DFT results

We ran DFT (r2SCAN) on Ca4LaO5 (I4/m) and found that its width of the transparency window above the lowest plasmon is 3.62 eV, its width of the hyperbolic energy window is 0.00 eV, its CIELAB chroma C*ab is 14, its color coordinate L* is 16, its a* value is 10 and its b* value is -10.